Q: What does HSE give for wurtzite zinc oxide?
A: The unit cell volume (Z = 2) is 47.76 Å³.

Q: What does r²SCAN give for monoclinic Si<sub>5</sub>GeN<sub>8</sub> (space group Cc, #9)?
A: The conventional cell volume is 600.8 Å³ and the number of formula units Z is 4.

Q: What does WC give for θ-alumina (space group C2/m, #12)?
A: The cell volume V is 189.6 Å³ and the number of formula units Z is 4.

Q: What does r2SCAN+rVV10 give for CuBr-IV (space group P4/nmm)?
A: The unit cell volume is 85.52 Å³ and the number of formula units Z is 2.

Task: estimate the SevenNet-0 (machine-learned potential) result for GeScSbSe4 (space group I-4m2).
Answer: cell volume V (Z = 2) 359.0 Å³

Task: estimate the MACE-MPA-0 (machine-learned potential) result for SrMgTaPt2 (space group I-4m2).
Answer: unit-cell volume (Z = 2) 219.6 Å³

Q: What does rev-vdW-DF2 give for 1T-platinum diselenide?
A: The unit cell volume is 61.71 Å³ and the number of atoms in the cell is 3.

Task: estimate the HSE result for tetragonal TaCo<sub>2</sub> (space group I4/mmm, #139).
Answer: volume of the conventional unit cell (Z = 2) 82.28 Å³ and volume per atom 13.71 Å³

Task: estimate the GGA-PBEsol result for Fe2Co3Ni2 (space group C2/m).
Answer: volume of the unit cell (14 atoms) 148.8 Å³

Q: What does r²SCAN give for tetragonal LaIrAl<sub>5</sub> (space group P4/mmm, #123)?
A: The unit cell volume is 135.5 Å³ and the number of formula units Z is 1.

Q: What does r²SCAN give for monoclinic LaOsO<sub>4</sub> (space group P2<sub>1</sub>/c, #14)?
A: The cell volume is 317.5 Å³ and the number of atoms in the cell is 24.

Task: estimate the PBE+U result for monoclinic KNiFeF<sub>6</sub> (space group C2/c, #15).
Answer: volume of the unit cell (Z = 4) 561.2 Å³